DFT results

At the vdW-DF-cx level, antiferroelectric orthorhombic NaNbO$_3$ in Pbcm shows a formation energy of -2.6 eV atom⁻¹. Experiment gives NaNbO3 (Pbcm) a formation enthalpy of -1315.9 kJ/mol (298 K).
According to r2SCAN meta-GGA, monoclinic KBi$_2$NbO$_6$ in C2/m has a formation energy of -2.0 eV atom⁻¹.
At the r2SCAN meta-GGA level, tetragonal Pd$_7$ZnP$_2$ in I4/mmm shows a 450 nm reflectance of 50 %, a 550 nm reflectance of 55 %, a 633 nm reflectance of 61 % and a 650 nm reflectance of 62 %.
According to r²SCAN+SOC, Cd3AsIBr2 in Pm, monoclinic has a r²SCAN bandgap including SOC of 1.28 eV.
At the r²SCAN+rVV10 level, P-3m1 Cs2PtC2(10-10) on I-4 Cu2ZnSnS4(001), fit 3 shows an interfacial work of separation of 0.818 J m-2, a shortest distance across the interface of 2.65 angstrom and an interface dipole Δ of -2.49 eV.
According to r2SCAN meta-GGA, tetragonal CaHfRh$_2$ in P4/mmm has an average atomic basin volume of calcium from Bader analysis of 13.1 Å3, an average atomic basin volume of hafnium from Bader analysis of 12.9 Å3 and an average atomic basin volume of rhodium from Bader analysis of 24.1 Å3.
According to DFT (PBEsol), monoclinic CsHF in C2/m (P = 1.5 GPa) has a volume of 20 Å^3/atom.
At the HSE06+SOC level, hole carriers in monoclinic AgTiVO$_5$ in C2/c (remark: The holes are so heavy that they may hop rather than move in bands, which the calculation assumes) shows a S (300 K, doping 1e+18 cm⁻³) of 762 uV/K, a S (300 K, doping 1e+19 cm⁻³) of 563 uV/K, a S (300 K, doping 1e+20 cm⁻³) of 365 uV/K and a S (300 K, doping 1e+21 cm⁻³) of 162 uV/K.
According to HSE06 hybrid DFT, tetragonal Rb$_2$TiBr$_4$F$_2$ in I4/mmm has a calculated min. direct gap of 2.75 eV and a calculated SOC-corrected band gap of 2.68 eV.
At the r²SCAN+rVV10 level, orthorhombic CsNaZrTe$_3$ in Cmcm shows an EFG tensor eigenvalue V$_{zz}$ for Cs of 6.19 ×10²¹ V/m², a (V$_{xx}$ − V$_{yy}$)/V$_{zz}$ at the Cs site of 0.44, an absolute value of the nuclear quadrupole coupling constant of cesium of 0.513 MHz, a highest Cs NQR frequency of 0.108 MHz, an EFG tensor eigenvalue V$_{zz}$ for Na of 0.22 ×10²¹ V/m² and a (V$_{xx}$ − V$_{yy}$)/V$_{zz}$ at the Na site of 0.02.
At the HSE06 hybrid DFT level, NaSb(SO4)2 in C2/m shows a calculated min. direct gap of 4.84 eV, a calculated SOC-corrected band gap of 4.63 eV and a calculated minimum direct band gap with spin-orbit coupling of 4.72 eV.
According to r2SCAN meta-GGA, trigonal Ta$_4$Pt$_2$C$_3$ in P-3m1 has a magnetic moment per atom of 0.0 μ_B/atom.
According to r²SCAN+rVV10, rhombohedral K$_3$Au$_3$As$_2$ in R-3m (temperature: 300 K) has a frequency at which the normalised accumulated lattice thermal conductivity for 100 nm crystallites reaches 50% of 25 cm^-1 and a frequency at which the normalised accumulated lattice thermal conductivity for 100 nm crystallites reaches 90% of 119 cm^-1.
At the r²SCAN+rVV10 level, rhombohedral Tl$_4$CrPu$_3$S$_8$ in R-3m shows a minimum chromium–sulfur bond distance d$_{min}$ of 2.54 angstrom, a minimum plutonium–sulfur bond distance d$_{min}$ of 2.75 angstrom and a minimum thallium–sulfur bond distance d$_{min}$ of 3.16 angstrom.
According to HSE06 hybrid DFT, substitutional zirconium on the hafnium site in tetragonal Hf$_2$IrNi$_3$Si$_4$ in P-4m2 (site fraction 1/8) has an energy of substitution of -0.4 eV.
According to r2SCAN meta-GGA, Sc3Ag4Ga2 in C2/m has a plasma energy ħω_p of 4.08 eV, an RMS Fermi velocity of 4.56 ×10⁵ m/s, a bulk resistivity × electron mean free path of 14.6 ×10⁻¹⁶ Ω m², a lowest Drude plasma frequency of 3.34 eV, a highest plasma frequency ω$_p$ in any direction of 4.92 eV and a ρ × λ (best axis) of 10.3 ×10⁻¹⁶ Ω m².
According to r2SCAN meta-GGA, trigonal Sc$_2$AlF$_9$ in P-3m1 has a stiffness coefficient c$_{11}$ of 176 GPa, a stiffness coefficient c$_{12}$ of 58.5 GPa, a stiffness coefficient c$_{13}$ of 91.3 GPa, a stiffness coefficient c$_{33}$ of 144 GPa, a stiffness coefficient c$_{44}$ of 91.7 GPa and a stiffness coefficient c$_{14}$ of -46.8 GPa.
According to HSE06+SOC, hole carriers in cubic MgTiIrGa in F-43m has a highest power factor normalised by the relaxation time at 300 K with a Seebeck coefficient of magnitude no less than 100 microvolts per K of 17 ×10¹⁰ W/(m K² s).
According to dielectric-dependent PBE0, amorphous Al2Zr2O7 on monolayer MoTe2 (remark: a learned potential made the glass; this method failed its lab check) has a calculated insulator band gap of 6.333 eV.
According to r2SCAN meta-GGA, tetragonal SrRuPdSn$_2$ in P4/nmm has a bare Drude plasma energy of 4.12 eV, a minimum unscreened plasma energy over polarizations of 2.87 eV, a lowest plasmon energy ħω_pl of 12.10 eV, a Q$_{LSP}$ (−ε′/ε″) at 633 nm of 0.42, a percentage of solar radiation absorbed by an opaque slab of 41 % and a visible light transmission (VLT) through a 10 nm film of 36 %.
At the DFT (PBEsol) level, trigonal Ba$_3$Hf$_2$PbO$_9$ in P-3m1 shows a softest optical mode frequency at q = 0 (negative if unstable) of 49.06 cm^-1, a mean electronic dielectric constant ε$_∞$ of 5.001, a mean long-wavelength refractive index of 2.236 and an optical birefringence (extraordinary minus ordinary) of -0.003.
At the r²SCAN+U+rVV10 level, Ba8Y4CuW3O24 in I4/mmm shows a volumetric mass density of 6.87 g/cc and an energy relative to competing phases of 19 meV atom⁻¹.
At the r2SCAN meta-GGA level, RbKCdTe in F-43m shows a CBM effective mass of 0.38 m0.
According to r2SCAN meta-GGA, Si7C in Amm2 (remark: without LO-TO splitting) has a highest optical phonon frequency at Γ of 628 cm^-1.
At the r2SCAN meta-GGA level, FeNiSi2 in Cm shows a shear modulus of elasticity of 114 GPa, a Young's modulus (Y) of 290 GPa, a Poisson coefficient of 0.27, a volumetric mass density of 6.52 g/cc, a bulk modulus −V(∂P/∂V) of 203 GPa and a universal anisotropy index A^U of 0.62.
At the r²SCAN shifted to the HSE06 gap level, monoclinic RbPbSbO$_4$ in P2$_1$/m shows a threshold energy for direct absorption of 1 per micrometer of 4.35 eV, a calculated absorption edge offset above E$_g$ of 0.14 eV, a threshold energy for direct absorption of 10 per micrometer of 4.44 eV, an α at 589 nm (direct transitions only) of 0.00 per μm and an ideal solar cell efficiency for a 0.5 μm thick absorber with direct absorption only of 0.0 %.
According to r²SCAN+rVV10, the trirutile MgSb$_2$O$_6$(100)/tetragonal SnO$_2$(100) interface has an interfacial work of separation of 3.30 J m-2, a shortest distance across the interface of 2.00 angstrom and an interface dipole Δ of 0.00157 eV.
At the r²SCAN+rVV10 shifted to the HSE06 gap level, CsAgBrCl in P4/nmm shows a threshold energy for direct absorption of 1 per micrometer of 4.07 eV, a calculated absorption edge offset above E$_g$ of 0.91 eV, a threshold energy for direct absorption of 10 per micrometer of 4.68 eV, an α at 589 nm (direct transitions only) of 0.00 per μm and an ideal solar cell efficiency for a 0.5 μm thick absorber with direct absorption only of 0.0 %.
At the SevenNet-0 (machine-learned potential) level, orthorhombic TiMo$_2$TaSi$_4$ in Pmm2 shows a formation energy of -0.5 eV atom⁻¹.
At the LAK level, cubic Mo$_6$AlPt in Pm-3 (1:1 superlattice) (remark: doubtful: it includes the strain energy of another functional's geometry) shows a formation energy of -0.2 eV atom⁻¹.
According to r²SCAN with hybrid band edges, the a-Ta$_{0.9}$La$_{0.1}$O$_{1.75}$N$_{0.44}$/4H-SiC interface (remark: a learned potential made the glass) has a valence band discontinuity (hole barrier) of 1.279 eV.
According to r²SCAN+rVV10 shifted to the HSE06 gap, triclinic C$_{13}$H$_{12}$Br$_2$N$_2$Zn in P-1 has a calculated absorption edge offset above E$_g$ of 0.05 eV, a threshold energy for direct absorption of 10 per micrometer of 2.58 eV, an α at 589 nm (direct transitions only) of 0.00 per μm and an ideal solar cell efficiency for a 0.5 μm thick absorber with direct absorption only of 11.3 %.